Simulation summary

Compound, Space group, Case, Theory, Remark, Result
B4P3Sb, "Amm2, no. 38", -, PBEsol, -, volume 13 Å³ per atom
Co5NiTi, "P4/mmm, no. 123", -, PBEsol, -, density of states within about 0.2 eV of the Fermi level 1.402 states/eV per atom; spin polarisation near the Fermi level -55.94 %; shear modulus (Hill average) 48.03 GPa; Young's modulus (Hill average) 132.8 GPa; elastic constant C11 218.8 GPa; elastic constant C12 185.9 GPa
AsFeMn, "F-43m, no. 216", "Mo dopant on a Mn site, 1 out of 8", SevenNet-l3i5 (machine-learned potential), -, substitution energy 0.3 eV
As2CuLa2O2Pt, "P-4m2, no. 115", -, r²SCAN, -, "electrons per atom (filled shells, La 5d) 1.4; band centre from the Fermi level (filled shells, La 5d) -4.10 eV; electrons per atom (filled shells, La 4f) 0.2; band centre from the Fermi level (filled shells, La 4f) -3.14 eV; electrons per atom (filled shells, Pt 5d) 8.9; band centre from the Fermi level (filled shells, Pt 5d) -4.02 eV"
NaO2Y, "C2/c, no. 15", -, r²SCAN, -, formation energy -3.1 eV per atom
BaBiCdNa, "F-43m, no. 216", -, LAK, -, volume 36 Å³ per atom
AsIrLa4Te2, "P2/m, no. 10", -, r²SCAN+rVV10, -, field gradient Vzz (As) -4.74 ×10²¹ V/m²; field gradient's asymmetry (As) 0.38; quadrupole coupling size (As) 35.6 MHz; highest NQR line (As) 18.2 MHz
LaOS, Cmce, -, r²SCAN, -, formation energy -2.9 eV per atom
TaTiCN, Imm2, -, PBEsol, -, lowest optical phonon at the zone centre (negative if imaginary) 154.7 cm⁻¹; electron-phonon coupling constant λ 0.861; electrons' mean free path at 300 K 1.859 nm
AuMoPd, "I4mm, no. 107", -, r²SCAN, -, interband ε2 (0.5 eV) 96; interband ε2 (0.75 eV) 75; interband ε2 (1 eV) 48; interband ε2 (1.25 eV) 44; interband ε2 (1.5 eV) 24; interband ε2 (2 eV) 17
CuLiS2Tl2, "Ibam, no. 72", -, HSE06, -, calculated layer band gap 1.77 eV
La7MgNi2, "P4/mbm, no. 127", -, r²SCAN, -, mean Bader basin volume (La) 31.8 Å³; mean Bader basin volume (Mg) 34.6 Å³; mean Bader basin volume (Ni) 25.4 Å³
Na4Ce3NpS8, R-3m, -, r²SCAN, -, energy above hull 0.0 meV/atom; cohesive energy 4.82 eV/atom; density 4.23 g/cm³; formation energy with spin-orbit coupling -2.021 eV/atom
shandite-type Ni3S2Sn2, "R-3m, no. 166", -, r²SCAN, -, magnetic moment 0.0 μB per atom
Ag3Al3Zn2, "P-1, no. 2", -, r²SCAN, -, colour CIELAB (L*) 92; colour CIELAB (a*) -1; colour CIELAB (b*) 6; colour CIELAB (C*) 6
MgV3O7, Pnma, -, r²SCAN+U, -, density 3.65 g/cm³; energy above competing phases 30 meV/atom
ZrIr3(110)/SrSn(111), -, -, r²SCAN+rVV10, -, work of separation 3.15 J/m²; shortest distance across 2.59 Å; contact potential 1.37 eV
Ga3InS4 (0001), "P63/mmc, no. 194", -, r²SCAN+rVV10, -, surface ionization energy 6.2 eV
I41/amd Mo2N(001) on I4/mmm Ba2HfS4(001), -, -, r²SCAN+rVV10, -, shortest distance across 2.57 Å; interface dipole 1.03 eV
half-Heusler NiSnTh, -, -, r²SCAN, -, isochoric specific heat at 298 K 0.177 J/(g K)
Al2MgSi2, "P-3m1, no. 164", -, r²SCAN, "may be too low, without LO-TO splitting", highest phonon frequency 408 cm-1
a-SiLaOx (Si:La = 65:35), -, -, r²SCAN+rVV10, a learned potential made the glass, density 3.98 g/cm³
AgCs2F6, "I4/mmm, no. 139", -, r²SCAN, -, energy above hull 0.0 meV/atom; cohesive energy 3.09 eV/atom; density 4.37 g/cm³
CdMg2Te3 (010), "Cc, no. 9", slab thickness = 13.7 Å, HSE06, -, calculated band gap 2.8 eV